Simulation summary

crystal & space group & system & method & Curie temperature by linear response [K] & experiment \\
\hline
CoMnSb2 & P-3m1 & transition: Curie & r²SCAN linear response, Monte Carlo & 623 & - \\
Eu2NBr & P63/mmc & transition: Curie & the spins' linear response (PBE+U, then classical Monte Carlo) & 85 & - \\
NiOsO4 & P2/c & transition: Curie & r²SCAN linear response, Monte Carlo & 541 & - \\
NiCo3 & P63/mmc & transition: Curie & PBE linear response, Monte Carlo & 1565 & NiCo3 (fcc, Fm-3m): Curie temperature = 1255 K (specific heat) \\
AlCo7 & Im-3m & transition: Curie & PBE linear response, Monte Carlo & 1280 & - \\
RuCrSr2O6 & Cmc21 & transition: Curie & r²SCAN linear response, Monte Carlo & 637 & - \\
Mn6Pd6Ge5 & P-62m & transition: Curie & PBE linear response, Monte Carlo & 523 & - \\